Crystal & Symmetry & System & Functional & Result \\
\hline
ordered Hf$_{0.625}$Zr$_{0.375}$N & P2/m & C atom occupying a N lattice site (site 1 of 4), 12.5% C substitution & r2SCAN meta-GGA & lattice constant a 5.598 Å; lattice constant b 3.217 Å; lattice constant c 10.69 Å; mean distance from the doped site to its 6 nearest neighbours 2.264 Å; change in volume per atom 1.090 % \\
MoN$_{2}$ & P6$_{3}$/mmc & N vacancy defect, in equilibrium with the competing phases the host would decompose into & r2SCAN with HSE06 band edges & formation energy with Fermi level at valence band top (charge +1) 2.17 eV; formation energy with Fermi level at valence band top (charge 0) 2.53 eV; formation energy with Fermi level at valence band top (charge -1) 3.19 eV; formation energy with Fermi level at valence band top (charge -2) 4.65 eV; formation energy with Fermi level at valence band top (charge -3) 6.64 eV \\
NaMnVCl$_{6}$ & P$\bar{3}$1c & - & r2SCAN+U & electron mass (in the ab plane) 3.5 m_e; electron mass (along c) 9.5 m_e \\
LaPS$_{3}$ & Pna2$_{1}$ & - & r2SCAN meta-GGA & bulk modulus 42 GPa \\
MgAl$_{2}$Te$_{2}$Se$_{2}$ & C2 & - & r2SCAN+rVV10 and r2SCAN & largest shear thickness coupling k2 1.2 %; largest clamped film e31f 0.24 C/m²; largest harvesting figure 0.81 GPa \\
BaZnAm2S5 & I4/mcm & - & r2SCAN meta-GGA & field gradient Vzz (Ba) -2.62 ×10²¹ V/m²; field gradient's asymmetry (Ba) 0.00; quadrupole coupling size (Ba) 15.0 MHz; highest NQR line (Ba) 7.49 MHz; field gradient Vzz (Zn) -2.91 ×10²¹ V/m²; field gradient's asymmetry (Zn) 0.00 \\
MgSeF$_{6}$ & P2$_{1}$/c & - & r2SCAN meta-GGA & nearest neighbours (Se–F) 1.94 Å; nearest neighbours (Mg–F) 1.99 Å \\
IrSiTe & P2$_{1}$/c & - & r2SCAN meta-GGA & elastic constant (C46) -26.4 GPa \\
NaBa$_{3}$NbO$_{6}$ & R$\bar{3}$c & - & r2SCAN meta-GGA & electrons per atom (filled shells, Ba 5p) 5.9; band centre from the valence band top (filled shells, Ba 5p) -10.54 eV; electrons per atom (filled shells, Nb 4d) 2.6; band centre from the valence band top (filled shells, Nb 4d) -2.83 eV; electrons per atom (filled shells, O 2p) 5.2; band centre from the valence band top (filled shells, O 2p) -1.32 eV \\
MgZnGeO$_{4}$ & P4$_{1}$22 & - & r2SCAN meta-GGA & electron effective mass 0.32 electron masses \\
CTAS (Ca$_{3}$Al$_{3}$TaSi$_{2}$O$_{14}$) & - & - & r2SCAN meta-GGA & strongest Raman line 592 cm-1; strongest Raman line percent of area 17; strongest Raman line efficiency 23 ×10⁻⁹ per cm per sr; total Raman efficiency 130 ×10⁻⁹ per cm per sr; mean electronic permittivity 3.09 \\
Ba$_{2}$C$_{2}$Cl & C2/c & - & SevenNet-0 (machine-learned potential) & lowest optical phonon at the zone centre (negative if imaginary) 49.23 cm⁻¹ \\
ScAg$_{2}$InO$_{4}$ & P$\bar{3}$m1 & (10$\bar{1}$0) face, 14.0 Å thin film & DFT (PBEsol) & surface energy 0.75 J/m² \\
Sn3GeTe4 & R3m & - & r2SCAN+rVV10 & mean Bader charge (Sn) 0.68 e; mean Bader charge (Ge) 0.41 e; mean Bader charge (Te) -0.61 e \\
Bi$_{6}$ZnO$_{7}$(PO$_{4}$)$_{2}$ & C2 & N atom occupying an O lattice site, crystallographic site 4c, frac. coords. [0.18, 0.69, 0.85] & r2SCAN with HSE06 band edges & zero phonon line (electron capture at charge 0) 2.64 eV; mean phonon energy (electron capture at charge 0) 60 meV; emission peak if radiative (electron capture at charge 0) 1.62 eV \\
RbTlCuAuI$_{4}$ & C2 & [100] axis strained by +1%, remaining dimensions unchanged & r2SCAN+D3(BJ) & energy relative to the unstrained cell 0.347 meV/atom; uniaxial stress, positive in tension 0.285 GPa \\